r²SCAN with spin–orbit coupling run on W2MnKO8 (#12) finished: MAE per unit volume = 1.32 MJ/m³, MAE = 1.6 meV per magnetic atom
r²SCAN with spin–orbit coupling run on PdFeYGe2 (#119) finished: MAE per unit volume = -1.17 MJ/m³, MAE = -0.64 meV per magnetic atom
r²SCAN with spin–orbit coupling run on MnCs3Br5 (#140) finished: MAE per unit volume = -0.019 MJ/m³, MAE = -0.042 meV per magnetic atom, spin magnetization μ₀M = 0.17 T
r²SCAN with spin–orbit coupling run on CrFe2Pt (P4/mmm) finished: MAE per unit volume = 10.8 MJ/m³, MAE = 1.2 meV per magnetic atom, anisotropy field B_a = 63 T, magnetic hardness parameter = 8.59, upper bound on (BH)_max = 37 kJ/m³, spin magnetization μ₀M = 0.43 T
r²SCAN with spin–orbit coupling run on GaZrCo2 Heusler alloy finished: MAE per unit volume = -0.82 MJ/m³, MAE = -0.14 meV per magnetic atom
r²SCAN with spin–orbit coupling run on Hf3MnAl3Si2 (P-62m) finished: MAE per unit volume = 0.66 MJ/m³, MAE = 0.60 meV per magnetic atom
r²SCAN with spin–orbit coupling run on TaFeB4 (P6/mmm) finished: MAE per unit volume = 0.36 MJ/m³, MAE = 0.11 meV per magnetic atom